Simulation summary

At the DFT (r2SCAN) level, LaBiO3 (lanthanum bismuth oxide) (Pnma, orthorhombic) shows an average on-site force constant of La of 159 N/m, an average on-site force constant of Bi of 251 N/m and an average on-site force constant of O of 116 N/m.
According to DFT (r2SCAN), ordered Sr0.5Ca0.5AlSiN3 (P1, triclinic) has an average on-site force constant of Sr of 139 N/m, an average on-site force constant of Ca of 108 N/m, an average on-site force constant of Al of 363 N/m, an average on-site force constant of Si of 542 N/m and an average on-site force constant of N of 335 N/m.
According to DFT (r2SCAN), SnSi2As4 (P-42m, tetragonal) has an average on-site force constant of Sn of 164 N/m, an average on-site force constant of Si of 176 N/m and an average on-site force constant of As of 141 N/m.
According to DFT (r2SCAN), EuVO4 (europium vanadium oxide) (I4_1/amd, tetragonal) has an average on-site force constant of Eu of 191 N/m, an average on-site force constant of V of 794 N/m and an average on-site force constant of O of 231 N/m.
According to DFT (r2SCAN), pyrite-type PdSe2 has an average on-site force constant of Pd of 85 N/m and an average on-site force constant of Se of 105 N/m.
According to DFT (r2SCAN), fct PtCo has an average on-site force constant of Co of 118 N/m and an average on-site force constant of Pt of 204 N/m.
According to DFT (r2SCAN), ordered CuGa0.5Al0.5S2 (I-42m, tetragonal) has an average on-site force constant of Cu of 69 N/m, an average on-site force constant of Ga of 172 N/m, an average on-site force constant of Al of 193 N/m and an average on-site force constant of S of 171 N/m.
According to DFT (r2SCAN), Mn (P4_132, cubic) has an average on-site force constant of Mn of 120 N/m.
At the DFT (r2SCAN) level, Mg4IrPdSi2 (magnesium iridium palladium silicide) (P-6m2, hexagonal) shows an average on-site force constant of Mg of 94 N/m, an average on-site force constant of Ir of 189 N/m, an average on-site force constant of Pd of 128 N/m and an average on-site force constant of Si of 145 N/m.
According to DFT (r2SCAN), CuAlSnS4 (copper aluminum tin sulfide) (Imma, orthorhombic) has an average on-site force constant of Cu of 58 N/m, an average on-site force constant of Al of 127 N/m, an average on-site force constant of Sn of 192 N/m and an average on-site force constant of S of 148 N/m.
At the DFT (r2SCAN) level, Ga2ZnO4 spinel shows an average on-site force constant of Zn of 174 N/m, an average on-site force constant of Ga of 292 N/m and an average on-site force constant of O of 235 N/m.
At the r2SCAN+rVV10 level, In2CdGeAs4 (I-42m, tetragonal) shows an average on-site force constant of Cd of 88 N/m, an average on-site force constant of In of 133 N/m, an average on-site force constant of Ge of 179 N/m and an average on-site force constant of As of 155 N/m.
At the DFT (r2SCAN) level, Ca7SnN6 (calcium tin nitride) (Ibam, orthorhombic) shows an average on-site force constant of Ca of 122 N/m, an average on-site force constant of Sn of 365 N/m and an average on-site force constant of N of 144 N/m.
According to r2SCAN+rVV10, Pd2Se3 (palladium selenide) (Cmcm, orthorhombic) has an average on-site force constant of Pd of 163 N/m and an average on-site force constant of Se of 140 N/m.
According to r2SCAN+U, Ba2YFeO5 (P21/c) has an average on-site force constant of Ba of 98 N/m, an average on-site force constant of Y of 238 N/m, an average on-site force constant of Fe of 347 N/m and an average on-site force constant of O of 147 N/m.
According to r2SCAN+U, Y4CoCr3O12 (P-1) has an average on-site force constant of Y of 224 N/m, an average on-site force constant of Co of 399 N/m, an average on-site force constant of Cr of 379 N/m and an average on-site force constant of O of 208 N/m.
According to DFT (r2SCAN), γ-Nb4N3 (I4/mmm) has an average on-site force constant of Nb of 209 N/m and an average on-site force constant of N of 231 N/m.
At the DFT (r2SCAN) level, Lu4Zr3O12 (lutetium zirconium oxide) (P1, triclinic) shows an average on-site force constant of Lu of 251 N/m, an average on-site force constant of Zr of 337 N/m and an average on-site force constant of O of 197 N/m.
According to r2SCAN+U, orthorhombic perovskite VCaO3 has an average on-site force constant of Ca of 113 N/m, an average on-site force constant of V of 338 N/m and an average on-site force constant of O of 187 N/m.
At the r2SCAN+U level, Fe3Ge2O8 (P21/c) shows an average on-site force constant of Fe of 215 N/m, an average on-site force constant of Ge of 550 N/m and an average on-site force constant of O of 245 N/m.
According to r2SCAN+U, K2FeSO4F3 (Pbcn, orthorhombic) has an average on-site force constant of K of 36 N/m, an average on-site force constant of Fe of 323 N/m, an average on-site force constant of S of 1233 N/m, an average on-site force constant of O of 363 N/m and an average on-site force constant of F of 106 N/m.
According to r2SCAN+rVV10, Ba2TmInSe5 (barium thulium indium selenide) (Cmc2_1, orthorhombic) has an average on-site force constant of Ba of 70 N/m, an average on-site force constant of Tm of 117 N/m, an average on-site force constant of In of 141 N/m and an average on-site force constant of Se of 92 N/m.
According to DFT (r2SCAN), ZrNi4P2 (zirconium nickel phosphide) (P4_2/mnm, tetragonal) has an average on-site force constant of Zr of 145 N/m, an average on-site force constant of Ni of 158 N/m and an average on-site force constant of P of 207 N/m.
According to r2SCAN+rVV10, CsLuSe2 (cesium lutetium selenide) (R-3m, rhombohedral) has an average on-site force constant of Cs of 35 N/m, an average on-site force constant of Lu of 117 N/m and an average on-site force constant of Se of 92 N/m.